First-principles data

Compound & Symmetry & Theory & Result \\
\hline
PmScSiO5 & P4/nmm, tetragonal & r²SCAN & cell volume V 175.5 Å³; number of atoms in the cell 16 \\
Cd2ZnSeTe2 & I-4m2, tetragonal & GGA-PBEsol & cell volume V 361.1 Å³; number of atoms in the cell 12 \\
Na3GaS3 & P2_1/c, monoclinic & r²SCAN & cell volume V (28 atoms) 622.4 Å³ \\
K2NiP2 & Cmcm, orthorhombic & r2SCANh & cell volume V (Z = 4) 487.4 Å³ \\
TiMoN2 & P-3m1, trigonal & PET-OMat-S (machine-learned potential) & cell volume V (4 atoms) 39.67 Å³ \\
BaMg2MnTe4 & Cmcm, orthorhombic & r2SCAN+rVV10 & cell volume V (Z = 4) 969.9 Å³; volume per atom 30.31 Å³ \\
LiCuH2 & I-42d & MACE-MPA-0 (machine-learned potential) & cell volume V 139.6 Å³; number of formula units Z 4 \\
Sn2SSe & Pmm2, orthorhombic & PET-OMat-S (machine-learned potential) & cell volume V 107.2 Å³; number of formula units Z 1 \\
K2Nb5O8 & P4mm, tetragonal & r²SCAN & cell volume V 205.8 Å³; number of formula units Z 1; volume per atom 13.72 Å³ \\
SrGe4Se2S3 & Immm, orthorhombic & GGA-PBEsol & cell volume V 436.2 Å³; number of formula units Z 2 \\
Ba3WO6 & I41/a & r2SCAN+U & cell volume V 2603 Å³; number of atoms in the cell 160 \\
Cs3Ca2PbF9 & P-3m1, trigonal & r²SCAN & cell volume V (15 atoms) 295.7 Å³; volume per atom 19.71 Å³ \\
InAl3AsSb3 & Amm2 & PBEsol+SOC & cell volume V 460.8 Å³; number of formula units Z 2 \\
Ni9GeSb2 & P4/mmm & HSE & cell volume V 143.6 Å³; number of atoms in the cell 12 \\
Y4CS3 & I4/mmm, tetragonal & r²SCAN & cell volume V (Z = 2) 322.9 Å³ \\
Fr2AgCl5 & I4mm & r2SCAN+rVV10 & cell volume V 536.8 Å³; number of formula units Z 2 \\
ZnTi2N3 & R3m, rhombohedral & r²SCAN & cell volume V (hexagonal axes) 183.8 Å³; number of atoms in the cell 18 \\
Mg2Rh5PdB2 & P4/mbm, tetragonal & r²SCAN & cell volume V 262.4 Å³; number of formula units Z 2 \\
CdZnS2 & P-4m2 & GGA-PBEsol & cell volume V 87.10 Å³; number of formula units Z 1 \\
TlRuO3 & R-3, rhombohedral & r2SCAN+rVV10 & cell volume V (hexagonal axes) 473.1 Å³; number of formula units Z 6; volume per atom 15.77 Å³ \\
Cd3FeCu2O6 & C2/m, monoclinic & GGA-PBEsol & cell volume V (Z = 2) 274.6 Å³; volume per atom 11.44 Å³ \\
Ti2GeN & P6_3/mmc, hexagonal & MACE-MPA-0 (machine-learned potential) & cell volume V (8 atoms) 102.7 Å³ \\
TbMn9In2 & P6_3/mmc, hexagonal & GGA-PBE & cell volume V 357.1 Å³; number of formula units Z 2 \\
HfNb2Ru3 & P4/mmm, tetragonal & HSE & cell volume V 95.76 Å³; number of atoms in the cell 6 \\